- AsOF (space group Pna21, orthorhombic): PET-OMat-S+D3(BJ) (machine-learned potential) (remark: doubtful: it relaxed to a cell whose proportions differ from the given one's by over 8%) unit-cell volume (Z = 4) 204.8 Å³
- SmNd (space group P63/mmc, hexagonal): MACE-MPA-0 (machine-learned potential) unit-cell volume 139.1 Å³, number of atoms in the cell 4
- RhAu8 (space group I4/mmm, tetragonal): PBEsol unit-cell volume 298.4 Å³, number of formula units Z 2, volume per atom 16.58 Å³
- Mo6OsSi (space group Pm-3, cubic): r2SCAN unit-cell volume (8 atoms) 120.2 Å³
- HgGaSbTe (space group R3m): PBEsol+D3(BJ) unit-cell volume (hexagonal axes, 12 atoms) 361.1 Å³
- germanium diarsenide (space group Pbam, orthorhombic): rVV10 unit-cell volume (24 atoms) 601.6 Å³
- Th2I5BrCl2 (space group P1, triclinic): r2SCAN+rVV10 unit-cell volume 704.4 Å³, number of atoms in the cell 20
- Tl2Cu2Cl3Br3 (space group Cm, monoclinic): LDA unit-cell volume 449.5 Å³, number of atoms in the cell 20
- Cu2HfSe3 (space group C2/m, monoclinic): r2SCAN unit-cell volume 500.1 Å³, number of atoms in the cell 24, volume per atom 20.84 Å³
- quartz-type BPO4 (space group P3121): PBE unit-cell volume (18 atoms) 180.0 Å³
- Rb5AgO2Te (space group P4/mmm, tetragonal): HISS unit-cell volume (9 atoms) 304.9 Å³
- Pt8Cu (space group I4/mmm, tetragonal): r2SCAN unit-cell volume 269.1 Å³, number of formula units Z 2, volume per atom 14.95 Å³
- CuSn4 (space group Ccce, orthorhombic): r2SCAN unit-cell volume 479.3 Å³, number of formula units Z 4, volume per atom 23.97 Å³
- Sb2Sc2Se3STe2 (space group Cm, monoclinic): rVV10 unit-cell volume 565.5 Å³, number of formula units Z 2
- NiAg7 (space group Fmmm, orthorhombic): PBEsol unit-cell volume 507.1 Å³, number of atoms in the cell 32
- Ba2Cu3O5 (space group Cmmm, orthorhombic): r2SCAN+U unit-cell volume 299.8 Å³, number of formula units Z 2
- Li3Zn2Co3O8 (space group R-3m, rhombohedral): r2SCAN+rVV10 unit-cell volume (hexagonal axes) 406.1 Å³, number of atoms in the cell 48
- 2H-SiGe: GFN1-xTB (tight binding) unit-cell volume 92.65 Å³, number of formula units Z 2
- BaPbTeO6 (space group P312, trigonal): HSE06 unit-cell volume (9 atoms) 148.5 Å³
- Na3Ba3As2Bi (space group P-62m, hexagonal): PBEsol unit-cell volume (9 atoms) 280.7 Å³
- Ni3MgO4 (space group Pm-3n): PBE unit-cell volume (16 atoms) 152.3 Å³, volume per atom 9.518 Å³
- TaIrPtZn (space group I-4m2): HSE06 unit-cell volume (8 atoms) 119.5 Å³
- Na2PdH5 (space group P4/mmm, tetragonal): PBEsol unit-cell volume (Z = 1) 92.40 Å³
- TaNb3Zn4 (space group I4mm, tetragonal): r2SCAN unit-cell volume 266.5 Å³, number of formula units Z 2